delta3-MoN | vdW-DF-cx | cell volume V (Z = 8): 158.4 Å³
Cr3NbS8 (R-3m) | r2SCAN | cell volume V (hexagonal axes): 679.0 Å³ | number of formula units Z: 3
monoclinic La₃Sc₃P₂As₃Sb (Cm) | PET-MAD-S 1.6 (machine-learned potential) | cell volume V (Z = 2): 612.0 Å³
orthorhombic Fr₄AgBr₃ (francium silver bromide) (Cmmm) | PET-MAD-S 1.6 (machine-learned potential) (remark: doubtful: it relaxed to a cell whose proportions differ from the given one's by over 8%) | cell volume V: 796.3 Å³ | number of atoms in the cell: 16
AuAlSe2 (P63/mmc) | PBE | cell volume V: 189.2 Å³ | number of formula units Z: 2
monoclinic Rb₂PuO₂Cl₄ (C2/m) | r2SCAN | cell volume V (18 atoms): 486.5 Å³
beta-FeB (Pnma) | r2SCAN | cell volume V (8 atoms): 65.04 Å³
orthorhombic V-Pd-Zn-Cd compound V₃Pd₆Zn₂Cd (Cmmm) | PBEsol | cell volume V (Z = 2): 339.8 Å³
rhombohedral SnGe₄Se₄Te (R3m) | optB86b-vdW | cell volume V (hexagonal axes): 741.2 Å³ | number of atoms in the cell: 30
trigonal Rb₃TlV₂O₈ (rubidium thallium vanadium oxide) (P3̄m1) | r2SCAN | cell volume V: 239.8 Å³ | number of atoms in the cell: 14 | volume per atom: 17.13 Å³
Hg2Ge2P3As (C2) | N12 | cell volume V (16 atoms): 363.9 Å³
trigonal Mg-Ir-Ag compound Mg₆IrAg₂ (P3̄m1) | LAK | cell volume V (Z = 1): 168.9 Å³ | volume per atom: 18.77 Å³